formula  symmetry  theory  result
trigonal Th2N2S  P-3m1, #164  DFT-r2SCAN  unit cell volume (5 atoms) 97.15 Å³
orthorhombic TiNaKO3  Cmcm, #63  DFT-HSE06  unit cell volume 348.7 Å³; number of atoms in the cell 24
orthorhombic NbTaP2  Imm2, #44  PET-MAD-S 1.6 (machine-learned potential)  unit cell volume 126.8 Å³; number of formula units Z 2
tetragonal NiNbSi  P4/nmm, #129  DFT (LDA)  unit cell volume (Z = 2) 78.48 Å³; volume per atom 13.08 Å³
monoclinic Ge2SSe3  C2, #5  DFT-r2SCAN  unit cell volume 651.4 Å³; number of formula units Z 4
monoclinic SbAsSeS2  P2_1/c, #14  r²SCAN+D4  unit cell volume (Z = 4) 519.0 Å³
tetragonal Hg3Mg2O5  I4/mmm, #139  DFT-r2SCAN  unit cell volume 257.6 Å³; number of formula units Z 2
tetragonal Ru2Si5  P4/mmm, #123  MACE-MPA-0 (machine-learned potential)  unit cell volume (14 atoms) 208.2 Å³
GeW7Si16O48  C2  r²SCAN+U  unit cell volume 1745 Å³; number of atoms in the cell 144
orthorhombic AlZnCuNi  Cmm2, #35  r²SCAN+rVV10  unit cell volume 96.30 Å³; number of formula units Z 2
tetragonal ZrInN  P4/nmm, #129  DFT-r2SCAN  unit cell volume (78 atoms) 1315 Å³; volume per atom 16.86 Å³
AlTa4C3 MAX phase  -  BEEF-vdW  unit cell volume (16 atoms) 206.6 Å³
monoclinic WMoSb3  Cm, #8  SOGGA  unit cell volume (20 atoms) 408.8 Å³
triclinic Ga11Mn4  P-1, #2  DFT-r2SCAN  unit cell volume 230.5 Å³; number of atoms in the cell 15
simple cubic germanium  Pm-3m, #221  DFT-PBEsol  unit cell volume 19.00 Å³; number of atoms in the cell 1; volume per atom 19.00 Å³
rhombohedral AlInCo4Fe2  R-3m, #166  DFT-PBE  unit cell volume (hexagonal axes) 299.1 Å³; number of formula units Z 3
orthorhombic V2Se5  Pmmn, #59  r²SCAN+D3(BJ)  unit cell volume (14 atoms) 396.0 Å³
monoclinic ZnSbO2F  P2_1/m, #11  rVV10  unit cell volume 142.4 Å³; number of atoms in the cell 10
tetragonal AgZrHf2  P4/mmm, #123  HISS  unit cell volume (4 atoms) 86.12 Å³
hexagonal AlNbWC  P-6m2, #187  DFT-PBEsol  unit cell volume 109.3 Å³; number of formula units Z 2
orthorhombic Nb4CO3  Pmmm, #47  SevenNet-0 (machine-learned potential)  unit cell volume (8 atoms) 92.50 Å³
perovskite RbMnF3  Pm-3m  DFT-r2SCAN  unit cell volume 75.44 Å³; number of formula units Z 1
KRu2S6  Fd-3m  DFT-PBE  unit cell volume (Z = 8) 1662 Å³
monoclinic AlSn3Ca2  Cm, #8  HSE12  unit cell volume 322.5 Å³; number of formula units Z 2
monoclinic PbSnGe2Si2  Cm, #8  MACE-MPA-0 (machine-learned potential)  unit cell volume (Z = 4) 639.4 Å³
cubic Zn12GdBe  Fm-3c, #226  PBE+U  unit cell volume (Z = 8) 1728 Å³; volume per atom 15.43 Å³
rhombohedral IrSrAs2  R-3m, #166  DFT-r2SCAN  unit cell volume (hexagonal axes, 12 atoms) 253.7 Å³
monoclinic FeZnRb5CsO5  Cm, #8  r²SCAN+U  unit cell volume 589.4 Å³; number of atoms in the cell 26
rhombohedral InSc2Y2N5  R3m, #160  PET-OMat-S (machine-learned potential)  unit cell volume (hexagonal axes, Z = 3) 392.4 Å³; volume per atom 13.08 Å³
MgSiP2  R-3m  DFT-PBE  unit cell volume (hexagonal axes, Z = 3) 201.0 Å³
rhombohedral BiCsF4  R-3m, #166  DFT-r2SCAN  unit cell volume (hexagonal axes) 356.6 Å³; number of atoms in the cell 18; volume per atom 19.81 Å³
trigonal BeCdSSe  P3m1, #156  vdW-DF-cx  unit cell volume (Z = 3) 251.3 Å³